First-principles data

1. BST50 (BaSrTi2O6) in Amm2: rigid-ion Morse (force field) (remark: doubtful) unit cell volume 249.0 Å³, number of atoms in the cell 20, volume per atom 12.45 Å³